DFT results

Calculations on Fm-3m AgCl(110) on I41/a SrAu2O4(110) with r2SCAN+rVV10 yield a work of interfacial separation of 1.48 J m-2, a shortest nearest-neighbor distance across the interface of 2.04 Å and a potential step due to the interface dipole of 0.0619 eV. With r2SCAN+rVV10, we obtain for cubic InSb(110) on chalcopyrite AgInTe₂(110) a work of separation (WoS) of 0.92 J m-2, a distance between the closest film and substrate atoms of 2.69 Å and an interface dipole barrier of -0.26 eV. With r2SCAN+rVV10, we obtain for tetragonal MgF₂(100) on cubic NaBr(100) a work of interfacial separation of 0.225 J m-2, a shortest nearest-neighbor distance across the interface of 2.33 Å and a potential step due to the interface dipole of -0.0417 eV. Calculations on Mo(110) on TaN-ended Ta2N(10−11) (ε-Fe2N structure) with r2SCAN+rVV10 yield a work of separation (WoS) of 3.71 J m-2, a work of adhesion (capped at twice the metal surface energy) of 3.71 J m-2, a Young's contact angle of 84.2 ° and an interfacial spacing d of 1.67 Å. With r2SCAN+rVV10, we obtain for CsCl-type HoHg(111) on α-Al(111) a work of interfacial separation of 2.11 J m-2, a shortest nearest-neighbor distance across the interface of 2.74 Å and a contact potential across the interface of -1.41 eV. Calculations on tetragonal ZrSiS(001) on fcc Cu(100), fit 2 with r2SCAN+rVV10 yield a work of interfacial separation of 1.46 J m-2, a shortest nearest-neighbor distance across the interface of 2.20 Å and a contact potential across the interface of 0.259 eV. With r2SCAN+rVV10, we obtain for D03 Fe₃Si(111) on hexagonal InN(101̄0) (remark: this method failed a lab check: work of separation) a work of interfacial separation of 2.94 J m-2. Calculations on hexagonal Ti₂AlC(0001) on tetragonal ZnP₂(001) with r2SCAN+rVV10 (remark: this method failed a lab check: work of separation) yield a work of interfacial separation of 2.57 J m-2.